Computed values

[HSE06 hybrid DFT] palladium nickel germanide (PdNiGe) in P4/nmm, tetragonal: cell volume = 80.33 Å³, number of atoms in the cell = 6
[r2SCAN meta-GGA] α-Sr2VO4 in I4/mmm: unit cell volume (Z = 2) = 182.8 Å³, volume per atom = 13.06 Å³